DFT results

Q: What does r²SCAN give for tetragonal ScNb$_2$Ru$_3$ [P4/mmm] (on the lattice of YNb2Ru3)?
A: The c-axis resistivity scaling figure of merit (ρ$_{0λ}$) is 8.675 10⁻¹⁶ Ω m².

Task: estimate the r²SCAN result for AlB2-type hafnium diboride [P6/mmm].
Answer: c-axis resistivity scaling figure of merit (ρ$_{0λ}$) 23.18 10⁻¹⁶ Ω m²